Calculated properties

## orthorhombic SnGaDy (space group Cmcm)
DFT (r2SCAN) results
unit cell volume: 287.2 Å³
number of atoms in the cell: 12

## HfPt2S6 (space group C2/m)
rev-vdW-DF2 results
volume of the conventional unit cell: 357.3 Å³
number of formula units Z: 2

## orthorhombic Ag2KRbBr4 (space group I222)
r²SCAN+rVV10 results
cell volume V: 503.7 Å³
number of formula units Z: 2

## cubic PbLa (space group Pm-3m)
BEEF-vdW results
volume of the conventional unit cell: 66.84 Å³
number of atoms in the cell: 2

## tetragonal Mg26Ba3P6 (space group P4/mmm)
DFT (r2SCAN) results
volume of the unit cell: 812.7 Å³
number of atoms in the cell: 35

## tetragonal Al2PAs (space group P-4m2)
DFT (LDA) results
unit-cell volume: 84.51 Å³
number of formula units Z: 1

## Ca8Bi3AsO2 (space group Amm2)
DFT (r2SCAN) results
unit cell volume: 721.8 Å³
number of atoms in the cell: 28

## orthorhombic Lu2PbSe4 (space group Cmcm)
HSE06+D3 results
unit cell volume: 717.1 Å³
number of atoms in the cell: 28